First-principles data

compound	space group	theory	result
Sc₄CuZn	P4/mmm, No. 123	r2SCAN	Vzz(Cu) -0.57 ×10²¹ V/m²; copper electric field gradient (EFG) asymmetry parameter 0.00; Cu quadrupolar coupling constant CQ (absolute value) 3.04 MHz; Cu NQR frequency ν_NQR (highest line) 1.52 MHz; Vzz(Zn) -1.40 ×10²¹ V/m²; zinc electric field gradient (EFG) asymmetry parameter 0.00
La3Rh2Al4	C2/m	r2SCAN	Vzz(Rh) 4.72 ×10²¹ V/m²; rhodium electric field gradient (EFG) asymmetry parameter 0.98
BaLa5Zn6	Cmmm	r2SCAN	Vzz(Ba) 1.13 ×10²¹ V/m²; barium electric field gradient (EFG) asymmetry parameter 0.80; Ba quadrupolar coupling constant CQ (absolute value) 6.46 MHz; Ba NQR frequency ν_NQR (highest line) 3.56 MHz
NaZnCl3	C2/c	r2SCAN+rVV10	Vzz(Zn) -3.18 ×10²¹ V/m²; zinc electric field gradient (EFG) asymmetry parameter 0.57; Zn quadrupolar coupling constant CQ (absolute value) 9.38 MHz; Zn NQR frequency ν_NQR (highest line) 2.66 MHz
SrMg₂PtAu	I4mm, No. 107	r2SCAN	Vzz(Sr) 4.73 ×10²¹ V/m²; strontium electric field gradient (EFG) asymmetry parameter 0.00; Sr quadrupolar coupling constant CQ (absolute value) 34.9 MHz; Sr NQR frequency ν_NQR (highest line) 5.81 MHz; Vzz(Mg) -0.89 ×10²¹ V/m²; magnesium electric field gradient (EFG) asymmetry parameter 0.07
Sn₂TeS	R-3m, No. 166	r2SCAN+rVV10	Vzz(Te) 8.13 ×10²¹ V/m²; tellurium electric field gradient (EFG) asymmetry parameter 0.00; Vzz(S) -2.76 ×10²¹ V/m²; sulfur electric field gradient (EFG) asymmetry parameter 0.00; S quadrupolar coupling constant CQ (absolute value) 4.64 MHz; S NQR frequency ν_NQR (highest line) 2.32 MHz
Zr₃NiIrPtAl₃	P-6, No. 174	r2SCAN	Vzz(Zr) 5.62 ×10²¹ V/m²; zirconium electric field gradient (EFG) asymmetry parameter 0.01; Zr quadrupolar coupling constant CQ (absolute value) 23.9 MHz; Zr NQR frequency ν_NQR (highest line) 7.17 MHz; Vzz(Ni) 3.46 ×10²¹ V/m²; nickel electric field gradient (EFG) asymmetry parameter 0.00
Cu₅Ge₂S₇	C2, No. 5	r2SCAN	Vzz(Ge) 6.30 ×10²¹ V/m²; germanium electric field gradient (EFG) asymmetry parameter 0.07; Ge quadrupolar coupling constant CQ (absolute value) 29.9 MHz; Ge NQR frequency ν_NQR (highest line) 4.98 MHz